| Compound | Space group | Theory | Result |
|---|---|---|---|
| Zr8C2N | C2/m | r2SCAN+rVV10 | net moment 0.00 μB/formula unit |
| Ca2AgGe2 | C2/m | r²SCAN | net magnetisation 0.00 μB per formula unit |